We ran r²SCAN on orthorhombic Li2ZnGeO4 (Pmn2_1) and found that its O 2p PDOS per atom integrated over occupied states is 5.2 and its occupied O 2p band center relative to the valence band maximum is -1.90 eV. We ran r²SCAN on tetragonal YIr2PdB (P4/mmm) and found that its Y 4d PDOS per atom integrated over occupied states is 2.0, its yttrium 4d band centre (filled states only, Fermi level at zero) is -3.26 eV, its Ir 5d PDOS per atom integrated over occupied states is 8.0, its iridium 5d band centre (filled states only, Fermi level at zero) is -2.96 eV, its Pd 4d PDOS per atom integrated over occupied states is 9.2 and its palladium 4d band centre (filled states only, Fermi level at zero) is -3.71 eV. We ran r²SCAN on monoclinic Ta4Nb2Sn3C3 (C2/c) and found that its Ta 5d PDOS per atom integrated over occupied states is 4.0, its tantalum 5d band centre (filled states only, Fermi level at zero) is -3.63 eV, its Nb 4d PDOS per atom integrated over occupied states is 4.2, its niobium 4d band centre (filled states only, Fermi level at zero) is -3.33 eV, its Sn 5s PDOS per atom integrated over occupied states is 1.4 and its tin 5s band centre (filled states only, Fermi level at zero) is -8.22 eV. We ran r²SCAN on hexagonal Ni2Zn3In (P6/mmm) and found that its Ni 3d PDOS per atom integrated over occupied states is 9.0, its nickel 3d band centre (filled states only, Fermi level at zero) is -1.82 eV, its Zn 3d PDOS per atom integrated over occupied states is 10, its zinc 3d band centre (filled states only, Fermi level at zero) is -7.86 eV, its In 5s PDOS per atom integrated over occupied states is 1.4 and its indium 5s band centre (filled states only, Fermi level at zero) is -6.14 eV.